{"compound": "(C6H10N2)Cl2", "space_group": "P-1, No. 2", "method": "HSE06 hybrid DFT", "computed least direct gap [eV]": 5.25, "computed band gap with spin-orbit coupling [eV]": 5.00}
{"compound": "Na2CaMnAl2(PO4)2(OH)2F4", "space_group": "P-1, No. 2", "method": "r2SCAN+U", "energy above hull [meV/atom]": 0.0, "density [g/cm³]": 3.28}